First-principles data

Ni8Ga2Si in C2/m was studied in r2SCAN meta-GGA, where its reflectance (450 nm) equals 50 %, its reflectance (550 nm) equals 59 %, its reflectance (633 nm) equals 63 % and its reflectance (650 nm) equals 64 %.
Within r2SCAN meta-GGA, orthorhombic TbRhZn in Pnma, orthorhombic is found to have a reflectance (450 nm) of 55 %, a reflectance (550 nm) of 56 %, a reflectance (633 nm) of 56 % and a reflectance (650 nm) of 56 %.
SrMoMnP2 in I-4m2 was studied in r2SCAN meta-GGA, where its reflectance (450 nm) equals 39 %, its reflectance (550 nm) equals 41 %, its reflectance (633 nm) equals 45 % and its reflectance (650 nm) equals 44 %.
Within r2SCAN meta-GGA, orthorhombic Mg5Zn6 in Cmmm, orthorhombic is found to have a reflectance (450 nm) of 83 %, a reflectance (550 nm) of 81 %, a reflectance (633 nm) of 77 % and a reflectance (650 nm) of 77 %.